Calculations on lithium substituting for calcium (Li_Ca) in CaAg2O4 in I41/a with r2SCAN with HSE06 band edges (remark: further charges may be stable) yield a transition level ε(0/−1) measured from the VBM of 0.55 eV and a transition level ε(0/−1) measured down from the CBM of 1.93 eV.
With r²SCAN, we obtain for L12 MnNi3 in Pm-3m (-1% uniaxial deformation along [110]) a lowest zone-centre optic mode frequency (negative when imaginary) of 215.7 cm^-1.